DFT results

YAl2N3 (P3m1) | PET-OMat-S (machine-learned potential) | unit cell volume: 78.28 Å³ | number of formula units Z: 1
Bi$_3$O$_4$Cl (No. 15) | B3LYP | conventional cell volume: 657.3 Å³ | number of formula units Z: 4
AuAgAl$_2$ (No. 123) | EAM (force field) | volume of the conventional unit cell (Z = 1): 69.84 Å³
Sn$_3$As$_4$ (No. 220) | PET-OMat-S (machine-learned potential) | unit cell volume: 786.1 Å³ | number of atoms in the cell: 28
HfZr$_5$C$_4$N$_2$ (No. 12) | DFT (PBEsol) | volume of the unit cell: 296.9 Å³ | number of formula units Z: 2
Ca3In2As4 (C2/c) | r²SCAN+rVV10 | volume of the unit cell (Z = 4): 954.4 Å³
α-elemental boron (No. 166) | DFT (PBEsol) | volume of the unit cell (hexagonal axes): 257.6 Å³ | number of atoms in the cell: 36
CeMg (No. 221) | DFT (PBE) | unit cell volume (2 atoms): 59.19 Å³
Zn$_3$Si$_2$As$_6$H$_4$ (No. 24) | r²SCANh | cell volume (Z = 4): 1114 Å³
ordered Ge$_{0.8}$Si$_{0.2}$ (No. 74) | Tersoff (force field) | volume of the unit cell: 441.4 Å³ | number of atoms in the cell: 20 | volume per atom: 22.07 Å³
Ru$_2$CuAl$_3$ (No. 123) | r2SCAN meta-GGA | unit cell volume: 79.19 Å³ | number of atoms in the cell: 6 | volume per atom: 13.20 Å³
Mn$_2$Co$_3$Si (No. 194) | MACE-MPA-0 (machine-learned potential) | unit cell volume: 140.8 Å³ | number of atoms in the cell: 12